{"formula": "Pr3OsI3", "sg": "P2_1/m, no. 11", "xc": "r2SCAN+rVV10", "remark": "4f moments left out", "net magnetic moment [μB/atom]": 0.00}